| formula | symmetry | theory | remark | net moment m per formula unit [μB] |
|---|---|---|---|---|
| VPt2S4Te2 | C2/m | r2SCAN+rVV10 | another spin order may be lower | 1.44 |